Simulation summary

crystal & symmetry & case & theory & result \\
\hline
NiRuSc$_{2}$ & Fm-3m & - & PBEsol+DMFT & Sommerfeld coefficient γ 5.120 mJ/(mol K²) \\
Pd$_{2}$Pt$_{5}$Rh & Fmmm & - & r2SCAN & energy above hull (E$_{hull}$) 6 meV/atom; cohesive energy 5.28 eV/atom; N(E$_{F}$) 1.10 per eV per atom; Sommerfeld constant without mass enhancement 20.72 mJ/(mol K²); mass density 17.79 g/cm³; formation enthalpy with spin-orbit coupling -0.032 eV/atom \\
IrSbTa$_{5}$V & Pmm2 & - & PBEsol+DMFT & Sommerfeld coefficient γ 17.080 mJ/(mol K²) \\
O$_{5}$RuZn$_{3}$ & Pmm2 & - & PET-OMat, harmonic, on a structure that the potential relaxed and DFT didn't & MLIP ratio of the top to the bottom of the first phonon gap (1 if gapless) 1; zero-point energy from a machine-learned potential 61.6 meV/atom; harmonic lattice entropy at 298 K from ML force field phonons 186.3 J/(mol K) \\
AuBaGe$_{2}$ & Cmcm & - & r2SCAN & energy above hull (E$_{hull}$) 28 meV/atom; cohesive energy 3.87 eV/atom; N(E$_{F}$) 0.40 per eV per atom; Sommerfeld constant without mass enhancement 3.72 mJ/(mol K²); mass density 8.04 g/cm³; formation enthalpy with spin-orbit coupling -0.579 eV/atom \\
Cd$_{2}$HgSeTe$_{2}$ & Cmc2$_{1}$ & - & r²SCAN+rVV10, harmonic & maximum phonon frequency (r2SCAN) 195 1/cm; vibrational entropy S$_{vib}$ at 298 K (r2SCAN) 292.8 J/(mol K); phonon ω$_{min}$ (r2SCAN, negative if imaginary, else 0) 0 1/cm; RMS displacement of Te along one axis at 0 K (r2SCAN) 0.0435 Å; r2SCAN Te-projected mean phonon frequency ⟨ω⟩ 108 1/cm; tellurium mean force constant ⟨F⟩ calculated with r2SCAN 105 N/m \\
Y2Sc2BCl5 & C2/m & - & r2SCAN & energy above hull (E$_{hull}$) 21 meV/atom; cohesive energy 4.82 eV/atom; N(E$_{F}$) 0.37 per eV per atom; Sommerfeld constant without mass enhancement 8.7 mJ/(mol K²); mass density 3.27 g/cm³ \\
LaCoGe & P4/nmm & - & r2SCAN & molar heat capacity at constant volume at 50 K 24.9 J/(mol K); molar heat capacity at constant volume at 100 K 52.5 J/(mol K); molar heat capacity at constant volume at 200 K 67.8 J/(mol K); molar heat capacity at constant volume at 298 K 71.7 J/(mol K); molar heat capacity at constant volume at 600 K 74.1 J/(mol K); molar heat capacity at constant volume at 1000 K 74.4 J/(mol K) \\
AuCaSn$_{2}$ & Cmcm & - & r2SCAN & energy above hull (E$_{hull}$) 111 meV/atom; cohesive energy 3.50 eV/atom; N(E$_{F}$) 0.28 per eV per atom; Sommerfeld constant without mass enhancement 2.68 mJ/(mol K²); mass density 7.95 g/cm³; formation enthalpy with spin-orbit coupling -0.498 eV/atom \\
TiNbC2 & P4/mmm & - & r2SCAN & energy above hull (E$_{hull}$) 7 meV/atom; cohesive energy 7.43 eV/atom; N(E$_{F}$) 0.30 per eV per atom; Sommerfeld constant without mass enhancement 2.84 mJ/(mol K²); mass density 6.37 g/cm³ \\
FePS$_{4}$ & C2/m & on the lattice of FePSe4 & PBEsol+DMFT & Sommerfeld coefficient γ 47.142 mJ/(mol K²) \\
Au$_{2}$MgNi & P4/mmm & - & r2SCAN & energy above hull (E$_{hull}$) 52 meV/atom; cohesive energy 3.61 eV/atom; N(E$_{F}$) 0.24 per eV per atom; Sommerfeld constant without mass enhancement 2.24 mJ/(mol K²); mass density 12.99 g/cm³; formation enthalpy with spin-orbit coupling -0.325 eV/atom \\
HfN$_{4}$Y$_{3}$ & Cmmm & - & r²SCAN, harmonic & vibrational entropy S$_{vib}$ at 298 K (r2SCAN) 166.4 J/(mol K); largest vibrational wavenumber at the Brillouin-zone centre (r2SCAN, LO shift omitted) 599 1/cm; phonon ω$_{min}$ (r2SCAN, negative if imaginary, else 0) 0 1/cm; r2SCAN wavenumber of the lowest Γ-point optical phonon (negative when imaginary) 107 1/cm; average phonon frequency (r2SCAN) 310 1/cm; r2SCAN-calculated energy of zero-point motion 57.7 meV/atom \\
Cs2Li2GeO4 & P-1 & - & r2SCAN & molar heat capacity at constant volume at 50 K 52.2 J/(mol K); molar heat capacity at constant volume at 100 K 92.7 J/(mol K); molar heat capacity at constant volume at 200 K 147.6 J/(mol K); molar heat capacity at constant volume at 298 K 178.2 J/(mol K); molar heat capacity at constant volume at 600 K 209.7 J/(mol K); molar heat capacity at constant volume at 1000 K 218.7 J/(mol K) \\
CoFeTa & Imma & - & r2SCAN & energy above hull (E$_{hull}$) 87 meV/atom; cohesive energy 5.87 eV/atom; N(E$_{F}$) 1.13 per eV per atom; Sommerfeld constant without mass enhancement 8.01 mJ/(mol K²); mass density 12.53 g/cm³; formation enthalpy with spin-orbit coupling -0.099 eV/atom \\
CuInMg$_{2}$ & I4/mmm & - & r2SCAN & energy above hull (E$_{hull}$) 97 meV/atom; cohesive energy 2.46 eV/atom; N(E$_{F}$) 0.29 per eV per atom; Sommerfeld constant without mass enhancement 2.76 mJ/(mol K²); mass density 5.04 g/cm³ \\
Cl$_{6}$KRe & F-43m & - & r²SCAN+rVV10 & energy above hull (E$_{hull}$) 27 meV/atom; cohesive energy 3.34 eV/atom; N(E$_{F}$) 0.60 per eV per atom; Sommerfeld constant without mass enhancement 11.28 mJ/(mol K²); mass density 3.30 g/cm³; formation enthalpy with spin-orbit coupling -1.243 eV/atom \\
Al$_{2}$NiPt & P4/mmm & P4/mmm order with 33% unlike pairs & PBEsol+DMFT & Sommerfeld coefficient γ 3.676 mJ/(mol K²) \\
LaSc2Ru & P4/mmm & - & r2SCAN & energy above hull (E$_{hull}$) 41 meV/atom; cohesive energy 4.91 eV/atom; N(E$_{F}$) 0.81 per eV per atom; Sommerfeld constant without mass enhancement 7.60 mJ/(mol K²); mass density 5.79 g/cm³ \\
NiPt$_{3}$Sc$_{2}$Si$_{4}$ & P-4m2 & - & r2SCAN & energy above hull (E$_{hull}$) 31 meV/atom; cohesive energy 5.82 eV/atom; N(E$_{F}$) 0.46 per eV per atom; Sommerfeld constant without mass enhancement 10.8 mJ/(mol K²); mass density 9.00 g/cm³; formation enthalpy with spin-orbit coupling -0.976 eV/atom \\
TiPt7Ge2 & I4/mmm & - & r2SCAN & energy above hull (E$_{hull}$) 0.0 meV/atom; cohesive energy 5.86 eV/atom; N(E$_{F}$) 0.32 per eV per atom; Sommerfeld constant without mass enhancement 7.6 mJ/(mol K²); mass density 16.19 g/cm³; formation enthalpy with spin-orbit coupling -0.602 eV/atom \\
TaMoS2Se2 & R3m & - & PBEsol+DMFT & Sommerfeld coefficient γ 6.558 mJ/(mol K²) \\
BaCaMn2O5 & P4/mmm & - & r²SCAN+U & vibrational entropy S$_{vib}$ at T = 50 K 9.0 J/(mol K); vibrational entropy S$_{vib}$ at T = 100 K 39.6 J/(mol K); vibrational entropy S$_{vib}$ at T = 200 K 117.0 J/(mol K); vibrational entropy S$_{vib}$ at T = 298 K 183.6 J/(mol K); vibrational entropy S$_{vib}$ at T = 600 K 323.1 J/(mol K); vibrational entropy S$_{vib}$ at T = 1000 K 433.8 J/(mol K) \\
AgLa$_{2}$Sn$_{2}$ & P4/mbm & - & r2SCAN & energy above hull (E$_{hull}$) 123 meV/atom; cohesive energy 4.13 eV/atom; N(E$_{F}$) 0.60 per eV per atom; Sommerfeld constant without mass enhancement 7.10 mJ/(mol K²); mass density 7.08 g/cm³; formation enthalpy with spin-orbit coupling -0.681 eV/atom \\